Simulation summary

Crystal & Space group & Functional & Result \\
\hline
L12 Ag3In & - & DFT (PBE) & volume of the unit cell (Z = 1) 75.81 Å³; volume per atom 18.95 Å³ \\
LaMgNTe & P4/nmm, No. 129 & r2SCAN+rVV10 & cell volume V 193.8 Å³; number of atoms in the cell 8 \\
Ba3Bi2 & Pnma, No. 62 & r2SCAN+rVV10 & unit cell volume (20 atoms) 908.0 Å³ \\
CdZnTi2O6 & R3, No. 146 & DFT (PBEsol) & unit cell volume (hexagonal axes) 328.1 Å³; number of formula units Z 3 \\
TaV2W3 & P4/mmm & DFT (r2SCAN) & conventional cell volume (Z = 1) 91.44 Å³ \\
EuLaPd2Sb2 & P-3m1 & DFT (PBEsol) & unit cell volume 146.3 Å³; number of atoms in the cell 6 \\
Na2W4O13 & P-1, No. 2 & DFT (r2SCAN) & unit cell volume 262.0 Å³; number of formula units Z 1 \\
Y5Pb3 & P63/mcm, No. 193 & DFT (r2SCAN) & volume of the unit cell 470.7 Å³; number of formula units Z 2; volume per atom 29.42 Å³ \\
Co3PtSi4 & R3, No. 146 & DFT (PBE) & cell volume V (hexagonal axes) 283.5 Å³; number of formula units Z 3 \\
Ca3CuIn3Si2 & P-62m, No. 189 & DFT (r2SCAN) & cell volume V (9 atoms) 201.7 Å³ \\
La3Ir2Zn9 & Immm & DFT (r2SCAN) & volume of the conventional unit cell (Z = 2) 527.2 Å³; volume per atom 18.83 Å³ \\
Ti2NbAl5 & I4/mmm, No. 139 & PET-OMat-S (machine-learned potential) & volume of the unit cell (16 atoms) 257.6 Å³ \\
GeW2O6 & P21/c, No. 14 & DFT (r2SCAN) & unit-cell volume 518.8 Å³; number of atoms in the cell 36 \\
Ag2ReTcO8 & I-4, No. 82 & MACE-MPA-0 (machine-learned potential) & unit-cell volume 366.8 Å³; number of atoms in the cell 24 \\
PdAu2Cu2Zn2 & C2/m, No. 12 & DFT (r2SCAN) & unit cell volume 201.5 Å³; number of atoms in the cell 14 \\
Sc6Bi4SeS & C2, No. 5 & DFT (PBEsol) & volume of the unit cell 564.1 Å³; number of formula units Z 2; volume per atom 23.50 Å³ \\
InBAs2 & P-4m2, No. 115 & PET-OMAD-S (machine-learned potential) & unit cell volume 80.36 Å³; number of formula units Z 1; volume per atom 20.09 Å³ \\
CuSiP2 & I-42d, No. 122 & PET-MAD-S 1.6 (machine-learned potential) & volume of the conventional unit cell (Z = 4) 282.8 Å³; volume per atom 17.67 Å³ \\
V8Ga3 & C2/m & DFT (r2SCAN) & unit cell volume (Z = 2) 302.1 Å³ \\
TiCuGaAl & Pmmm & DFT-LDA & volume of the conventional unit cell (4 atoms) 54.98 Å³ \\
Fe6Sn3Si2Ge & Immm, No. 71 & DFT (r2SCAN) & unit cell volume (Z = 2) 307.0 Å³ \\
MnZrN & P4/nmm, No. 129 & r2SCAN+rVV10 & cell volume 76.74 Å³; number of atoms in the cell 6 \\
Sc2Ni3 & Cmce & DFT (r2SCAN) & unit-cell volume (20 atoms) 298.8 Å³ \\
olivine Mg2SiO4 & - & DFT (r2SCAN) & unit-cell volume 287.6 Å³; number of atoms in the cell 28 \\